r2SCAN+rVV10 gives a (01-12)-oriented ScAuS$_{2}$ surface (R-3m) a surface ionization energy of 5.9 eV. r2SCAN gives MnCaNCl (Pmmn) a cell volume per atom of 17 Å³ per atom.